compound, space group, theory, remark, result
double perovskite calcium magnesium tungstate, -, DFT-r2SCAN, -, "lattice thermal conductivity κa at 300 K from r2SCAN BTE calculations 5.09 W/m·K; κL along b at 300 K (r2SCAN, phonon BTE) 4.67 W/m·K; c-axis lattice thermal conductivity at 300 K from the Boltzmann transport equation with r2SCAN 5.26 W/m·K; Λ at κ_cum/κL = 0.5 (r2SCAN phonon BTE, 300 K) 36.5 nm; direction-averaged phonon thermal conductivity of the isotopically pure crystal at 300 K from the Boltzmann transport equation with r2SCAN 5.12 W/m·K; τ_4ph⁻¹/τ_tot⁻¹ for heat-carrying modes (r2SCAN-BTE, T = 300 K) 6.7 %"
M'-YTaO4, P2/c, DFT-r2SCAN, -, "lattice thermal conductivity κa at 300 K from r2SCAN BTE calculations 7.14 W/m·K; κL along b at 300 K (r2SCAN, phonon BTE) 4.73 W/m·K; c-axis lattice thermal conductivity at 300 K from the Boltzmann transport equation with r2SCAN 7.66 W/m·K; Λ at κ_cum/κL = 0.5 (r2SCAN phonon BTE, 300 K) 22.6 nm; direction-averaged phonon thermal conductivity of the isotopically pure crystal at 300 K from the Boltzmann transport equation with r2SCAN 6.54 W/m·K; τ_4ph⁻¹/τ_tot⁻¹ for heat-carrying modes (r2SCAN-BTE, T = 300 K) 4.2 %"
carlfriesite (CaTe3O8), -, DFT-r2SCAN, -, "lattice thermal conductivity κa at 300 K from r2SCAN BTE calculations 3.75 W/m·K; κL along b at 300 K (r2SCAN, phonon BTE) 2.69 W/m·K; c-axis lattice thermal conductivity at 300 K from the Boltzmann transport equation with r2SCAN 5.39 W/m·K; Λ at κ_cum/κL = 0.5 (r2SCAN phonon BTE, 300 K) 32.3 nm; direction-averaged phonon thermal conductivity of the isotopically pure crystal at 300 K from the Boltzmann transport equation with r2SCAN 4.12 W/m·K; τ_4ph⁻¹/τ_tot⁻¹ for heat-carrying modes (r2SCAN-BTE, T = 300 K) 4.5 %"
Y2NpO6, "Immm, orthorhombic", r2SCAN+rVV10, without scattering by spins, "lattice thermal conductivity κa at 300 K from r2SCAN BTE calculations 9.87 W/m·K; κL along b at 300 K (r2SCAN, phonon BTE) 11.13 W/m·K; c-axis lattice thermal conductivity at 300 K from the Boltzmann transport equation with r2SCAN 10.09 W/m·K; direction-averaged phonon thermal conductivity of the isotopically pure crystal at 300 K from the Boltzmann transport equation with r2SCAN 10.37 W/m·K; maximum directional lattice thermal conductivity at 300 K from the Boltzmann transport equation with r2SCAN 11.13 W/m·K"